Calculated properties

barium zinc bismuth arsenide (BaZnBiAs) [#139], interstitial oxygen atom (O_i); r2SCAN+rVV10; binding energy for single-O insertion 1.99 eV; effective volume of one added oxygen atom 10.8 Å^3; difference in total cell magnetic moment (with minus without one interstitial O atom) 0.00 μB